First-principles data

[DFT (r2SCAN)] Ta₅N₆ (#182): formation energy = -1.31 eV per atom
[r2SCAN+U] MgPuF₅ (#15): formation energy = -3.97 eV per atom
[PET-OMat-S (machine-learned potential)] HfNb (Fd-3m): formation energy = 0.12 eV per atom
[rVV10] Zr₃Te₅Se (#146): formation energy = -0.92 eV per atom
[DFT (r2SCAN)] Mg₃ZnIn₃ (#65): formation energy = -0.08 eV per atom
[r2SCAN+rVV10] MnCPH6Cl3 (P1): formation energy = -0.66 eV per atom
[hybrid DFT (HSE06)] CaHfPt₂Sn (#119): formation energy = -0.93 eV per atom
[DFT (PBEsol)] MoCrRu4ZnAl (P4/mmm): formation energy = -0.16 eV per atom
[r2SCAN+SOC] Cs2Pb2BrCl5 (Cm): formation energy = -1.68 eV per atom
[r2SCAN+rVV10] C16H19ClO2S (P-1): formation energy = -0.16 eV per atom
[r2SCAN+U] CoFe₃Cr₂(PO₄)₆ (#146): formation energy = -2.20 eV per atom
[MS2] Ca₂AuBi (#225): formation energy = -0.80 eV per atom
[r2SCAN+U] FeAs₂O₆ (#12): formation energy = -1.50 eV per atom
[r2SCAN+rVV10] P₄O₈ (tetraphosphorus octoxide) (#15): formation energy = -1.94 eV per atom
[DFT (r2SCAN)] Pd₅Bi₂Se₂ (#12): formation energy = -0.25 eV per atom
[hybrid DFT (HSE06)] Ag4Cu (I4/mmm): formation energy = 0.03 eV per atom
[DFT (r2SCAN)] NaSr8Ta3O15 (P3): formation energy = -3.01 eV per atom
[r2SCAN+rVV10] CaBr₂·H₂O (#62): formation energy = -1.72 eV per atom
[BEEF-vdW] BaEuIrZn₆ (#156) (remark: doubtful: it includes the strain energy of another functional's geometry): formation energy = -0.21 eV per atom
[r2SCAN+U] Mn2Ga4O9 (C2/c): formation energy = -2.07 eV per atom
[r2SCAN+rVV10] stillwellite-type PrGeBO₅ (#144): formation energy = -2.79 eV per atom
[DFT (r2SCAN)] CaRh₂In₃ (#63): formation energy = -0.55 eV per atom
[DFT (PBE)] sillenite Bi₁₂GeO₂₀: formation energy = -1.25 eV per atom
[r2SCAN+U+rVV10] MoCl₄ (molybdenum tetrachloride) (#162): formation energy = -1.06 eV per atom; vs experiment: MoCl4 (phase not stated): formation enthalpy = -477 kJ/mol (298 K)
[DFT (r2SCAN)] YIn₂N₃ (#36): formation energy = -0.64 eV per atom
[DFT (r2SCAN)] Ni₂IrSn₄ (#166): formation energy = -0.19 eV per atom
[DFT (r2SCAN)] BaLaAuSi₃ (#69): formation energy = -0.75 eV per atom
[hybrid DFT (HSE06)] CdZn₇O₈ (#156) (remark: doubtful: it includes the strain energy of another functional's geometry): formation energy = -1.48 eV per atom
[r2SCAN+rVV10] Ba₃Mg₂Bi₄ (#12): formation energy = -0.87 eV per atom
[DFT (PBEsol)] MgPd2Zn (P4/mmm): formation energy = -0.64 eV per atom
[DFT (r2SCAN)] TmFe₄Ge₂ (#58): formation energy = -0.30 eV per atom
[PET-OMat-S (machine-learned potential)] Co₂Au₂In₃Sn (#25): formation energy = -0.03 eV per atom